DFT results

compound & symmetry & functional & result \\
\hline
TlPbBr2Cl & Cmcm & r2SCAN+rVV10 & average Bader charge of Tl 0.72 e; average Bader charge of Pb 1.24 e; average Bader charge of Br -0.63 e; average Bader charge of Cl -0.70 e \\
CsTlIn2I8 & R-3 & r2SCAN+rVV10 & average Bader charge of Cs 0.86 e; average Bader charge of Tl 0.62 e; average Bader charge of In 1.14 e; average Bader charge of I -0.47 e \\
K4ZnU3N8 & R-3m & r²SCAN & average Bader charge of K 0.78 e; average Bader charge of Zn 1.13 e; average Bader charge of U 2.49 e; average Bader charge of N -1.47 e \\
CaIrGa$_4$ & Cmcm, No. 63 & r²SCAN & average Bader charge of Ca 1.36 e; average Bader charge of Ir -1.52 e; average Bader charge of Ga 0.04 e \\
Laves phase RbBi$_2$ & - & r2SCAN+rVV10 & average Bader charge of Rb 0.72 e; average Bader charge of Bi -0.36 e \\
Ge$_3$SbSe$_6$ & P2$_1$/m, No. 11 & r2SCAN+rVV10 & average Bader charge of Ge 0.85 e; average Bader charge of Sb 0.96 e; average Bader charge of Se -0.58 e \\
RbLa$_2$AuS$_4$ & Cmcm, No. 63 & r2SCAN+rVV10 & average Bader charge of Rb 0.82 e; average Bader charge of La 1.90 e; average Bader charge of Au -0.02 e; average Bader charge of S -1.15 e \\
NpO2Br & P21/m & r2SCAN+rVV10 & average Bader charge of Np 2.67 e; average Bader charge of O -1.07 e; average Bader charge of Br -0.53 e \\
MgTi$_5$ & Cm, No. 8 & r²SCAN & average Bader charge of Mg 1.39 e; average Bader charge of Ti -0.28 e \\
La3Pd2Cu & P4/mmm & r²SCAN & average Bader charge of La 1.33 e; average Bader charge of Pd -1.41 e; average Bader charge of Cu -1.18 e \\
Ca$_3$Pt$_2$In$_2$ & Pbcm, No. 57 & r²SCAN & average Bader charge of Ca 1.38 e; average Bader charge of Pt -1.68 e; average Bader charge of In -0.39 e \\
CuNiF$_6$ & R$\bar{3}$, No. 148 & r2SCAN+U & average Bader charge of Cu 1.80 e; average Bader charge of Ni 1.93 e; average Bader charge of F -0.62 e \\
Na$_4$EuGe$_2$Te$_6$ & C2, No. 5 & r2SCAN+rVV10 & average Bader charge of Na 0.85 e; average Bader charge of Eu 1.45 e; average Bader charge of Ge 0.39 e; average Bader charge of Te -0.94 e \\
C$_{12}$H$_{34}$Cl$_2$N$_2$O$_2$ & P$\bar{1}$, No. 2 & r2SCAN+rVV10 & average Bader charge of C 0.15 e; average Bader charge of H 0.13 e; average Bader charge of O -1.24 e; average Bader charge of N -1.04 e; average Bader charge of Cl -0.78 e \\
RbTlMgBr$_6$ & P312, No. 149 & r2SCAN+rVV10 & average Bader charge of Rb 0.86 e; average Bader charge of Tl 1.18 e; average Bader charge of Mg 1.71 e; average Bader charge of Br -0.63 e \\
VCrRuGa & F$\bar{4}$3m, No. 216 & r²SCAN & average Bader charge of V 0.90 e; average Bader charge of Cr 0.40 e; average Bader charge of Ru -1.22 e; average Bader charge of Ga -0.07 e \\
Nb2Rh3Pt3 & Pmmm & r²SCAN & average Bader charge of Nb 1.62 e; average Bader charge of Rh -0.35 e; average Bader charge of Pt -0.73 e \\
Ti$_4$Cu$_2$In$_5$ & P2/m, No. 10 & r²SCAN & average Bader charge of Ti 1.12 e; average Bader charge of Cu -1.02 e; average Bader charge of In -0.49 e \\
Sr$_3$LaMn$_4$O$_{12}$ & Pmm2, No. 25 & r2SCAN+U & average Bader charge of Sr 1.62 e; average Bader charge of La 2.17 e; average Bader charge of Mn 1.96 e; average Bader charge of O -1.24 e \\
LaNb$_6$Sn$_5$ & R$\bar{3}$m, No. 166 & r²SCAN & average Bader charge of La 1.36 e; average Bader charge of Nb 0.46 e; average Bader charge of Sn -0.82 e \\
anti-Ruddlesden–Popper Ca4As2O & I4/mmm & r²SCAN & average Bader charge of Ca 1.43 e; average Bader charge of As -2.10 e; average Bader charge of O -1.53 e \\
Ba$_2$Au$_3$Ga$_4$Sb & P$\bar{4}$m2, No. 115 & r²SCAN & average Bader charge of Ba 1.29 e; average Bader charge of Au -1.06 e; average Bader charge of Ga 0.25 e; average Bader charge of Sb -0.40 e \\
Hf3Pd4 & R-3 & r²SCAN & average Bader charge of Hf 1.74 e; average Bader charge of Pd -1.31 e \\
ZnBeO2 & I-42d & r²SCAN & average Bader charge of Zn 1.27 e; average Bader charge of Be 1.76 e; average Bader charge of O -1.51 e \\
Zr$_2$RhAu$_3$ & P4mm, No. 99 & r²SCAN & average Bader charge of Zr 1.80 e; average Bader charge of Rh -0.86 e; average Bader charge of Au -0.91 e \\
LaZrGa3 & Cmcm & r²SCAN & average Bader charge of La 1.42 e; average Bader charge of Zr 1.37 e; average Bader charge of Ga -0.93 e \\
thorium tetraboride (ThB$_4$) & P4/mbm, No. 127 & r²SCAN & average Bader charge of Th 1.89 e; average Bader charge of B -0.47 e \\
Ca$_3$SbP & Pmma, No. 51 & r2SCAN+rVV10 & average Bader charge of Ca 1.39 e; average Bader charge of Sb -2.06 e; average Bader charge of P -2.12 e \\
Yb$_2$CdO$_2$(SO$_4$) & P$\bar{1}$, No. 2 & r²SCAN & average Bader charge of Yb 1.90 e; average Bader charge of Cd 0.67 e; average Bader charge of S 4.11 e; average Bader charge of O -1.43 e \\
Hg4CdTeSe4 & I-4m2 & r2SCAN+rVV10 & average Bader charge of Hg 0.36 e; average Bader charge of Cd 0.81 e; average Bader charge of Te -0.15 e; average Bader charge of Se -0.53 e \\
Nb$_2$CrCo$_3$ & R$\bar{3}$m, No. 166 & r²SCAN & average Bader charge of Nb 0.89 e; average Bader charge of Cr 0.21 e; average Bader charge of Co -0.66 e \\
C18H13ClN2O & P-1 & r2SCAN+rVV10 & average Bader charge of C 0.14 e; average Bader charge of H 0.12 e; average Bader charge of O -1.16 e; average Bader charge of N -1.32 e; average Bader charge of Cl -0.26 e \\